First-principles data

[r2SCAN+rVV10] I-42d ZnSnP2(100) on I-42d MgSiAs2(001), fit 3 (remark: not checked against measurements): valence offset (film less substrate) = 0.12 eV, conduction offset (film less substrate) = -0.03 eV